PbCdInBr5 [C2/c]
functional: r2SCAN+rVV10
unit cell volume: 1146 Å³
number of atoms in the cell: 32

Th [Fm-3m]
functional: r²SCAN
unit cell volume (4 atoms): 127.7 Å³
volume per atom: 31.92 Å³

NiMgPI [Pmm2, orthorhombic]
functional: r²SCAN
unit cell volume (Z = 1): 97.08 Å³

beryllium sulfide BeS [P4_2/mnm, tetragonal]
functional: GGA-PBEsol
unit cell volume: 118.5 Å³
number of formula units Z: 4

rubidium gadolinium cadmium selenide RbGdCdSe3 [Cmcm, orthorhombic]
functional: r2SCAN+rVV10
unit cell volume (24 atoms): 715.2 Å³

barium calcium gallium oxide BaCaGa4O8 [Imm2, orthorhombic]
functional: r²SCAN
unit cell volume: 391.2 Å³
number of formula units Z: 2

rubidium oxide RbO3 [I4/mcm, tetragonal]
functional: SevenNet-l3i5 (machine-learned potential)
unit cell volume: 639.6 Å³
number of atoms in the cell: 32

sodium antimonide NaSb [P2_1/c, monoclinic]
functional: HSE
unit cell volume: 477.0 Å³
number of formula units Z: 8

pyrite-type RuS2 [Pa-3, cubic]
functional: r2SCAN+D4
unit cell volume (Z = 4): 177.0 Å³

Hf-Nb-In compound Hf3Nb2In3 [Immm, orthorhombic]
functional: r²SCAN
unit cell volume (16 atoms): 329.3 Å³

InZnHgAgSeS3 [Pc, monoclinic]
functional: r²SCAN
unit cell volume (16 atoms): 390.1 Å³

tantalum titanium silicide TaTiSi2 [Cmmm, orthorhombic]
functional: MACE-MPA-0 (machine-learned potential)
unit cell volume (Z = 2): 121.1 Å³

CoSb2-type RhP2
functional: r²SCAN
unit cell volume: 181.2 Å³
number of atoms in the cell: 12

zirconium nickel aluminum silicide Zr3NiAl3Si2 [P-62m, hexagonal]
functional: r²SCAN
unit cell volume (9 atoms): 147.6 Å³

Al3NAs2 [I-4m2, tetragonal]
functional: GGA-PBEsol
unit cell volume: 212.4 Å³
number of formula units Z: 2

La2Cu2Cd [Immm]
functional: GGA-PBEsol
unit cell volume: 225.7 Å³
number of atoms in the cell: 10